Calculated properties

Formula & Symmetry & Method & Remark & Result \\
\hline
Ir$_{6}$FeTi & P$\bar{6}$m2 & r²SCAN & not the ground state & unit cell volume (Z = 1) 112.3 Å³; volume per atom 14.04 Å³ \\
CoV$_{2}$ & I4/mcm & MACE-MPA-0 (machine-learned potential) & - & volume of the conventional unit cell (Z = 4) 149.6 Å³ \\
InGaAs2 & P3m1 & GFN1-xTB (tight binding) & - & conventional cell volume 201.8 Å³; number of atoms in the cell 8; volume per atom 25.22 Å³ \\
CuPtBa$_{2}$ & P6$_{3}$/mmc & vdW-DF-cx & - & unit-cell volume 277.8 Å³; number of atoms in the cell 8 \\
MgBaPH & P6$_{3}$mc & GGA-PBEsol & - & unit cell volume (8 atoms) 178.9 Å³ \\
Ga$_{3}$PtHf$_{4}$ & Pmm2 & r²SCAN & - & volume of the conventional unit cell 149.4 Å³; number of formula units Z 1 \\
Al$_{4}$Zn$_{3}$Sr & P4/mmm & HSE & - & unit cell volume 157.3 Å³; number of atoms in the cell 8 \\
SnAg$_{3}$P$_{7}$ & P2$_{1}$/m & r²SCAN & - & unit cell volume (22 atoms) 440.4 Å³ \\
InYS$_{2}$ & R$\bar{3}$m & r²SCAN & - & cell volume V (hexagonal axes) 309.1 Å³; number of atoms in the cell 12 \\
Al$_{3}$Hf$_{2}$ & Fdd2 & r²SCAN & - & unit cell volume (Z = 8) 718.0 Å³ \\
PbHfSr$_{2}$O$_{6}$ & P2$_{1}$/c & r²SCAN & - & conventional cell volume (20 atoms) 282.7 Å³ \\
Pd$_{8}$SbTe$_{2}$ & C2/m & r²SCAN & - & cell volume V 381.5 Å³; number of atoms in the cell 22 \\
HgZn$_{2}$Te$_{3}$ & P1 & GGA-PBEsol & - & volume of the unit cell (Z = 2) 321.0 Å³ \\
BiGa$_{2}$Co$_{4}$Nb$_{4}$Sb & I$\bar{4}$ & mBEEF & - & unit cell volume 389.9 Å³; number of formula units Z 2 \\
NiAuFe & I4mm & GGA-PBEsol & - & unit cell volume (6 atoms) 78.12 Å³ \\
Rh4Cu & R-3m & PET-OMAD-S (machine-learned potential) & - & volume of the unit cell (hexagonal axes) 197.1 Å³; number of formula units Z 3 \\
TaPd & R-3m & EAM (force field) & - & cell volume (hexagonal axes, Z = 3) 100.5 Å³ \\
CaMg2Zn3 & P4/mmm & r²SCAN & - & unit cell volume 116.5 Å³; number of formula units Z 1 \\
KBr$_{3}$ & R$\bar{3}$m & r²SCAN & - & unit cell volume (hexagonal axes) 565.1 Å³; number of formula units Z 3 \\
BiAuBa$_{2}$ & Fm$\bar{3}$m & GAM & - & cell volume V (16 atoms) 638.2 Å³ \\
GaNi$_{4}$Ge & Pmc2$_{1}$ & r²SCAN+rVV10 & - & unit cell volume (Z = 2) 135.8 Å³; volume per atom 11.32 Å³ \\
Re$_{2}$S$_{3}$Se & P3m1 & PBE+D3(BJ) & - & unit cell volume 103.7 Å³; number of formula units Z 1 \\
chalcopyrite GaAgSe$_{2}$ & - & r²SCAN+D4 & - & unit cell volume 392.6 Å³; number of atoms in the cell 16; volume per atom 24.54 Å³ \\
CdSe & P6$_{3}$/mmc & LDA & - & cell volume 102.8 Å³; number of atoms in the cell 4 \\